Calculated properties

Compound	Symmetry	System	Method	Emission width at 300 K (hole capture at charge -1) [eV]
CaSn(BO3)2	R-3	N on O's site	r2SCAN with HSE06 band edges	0.79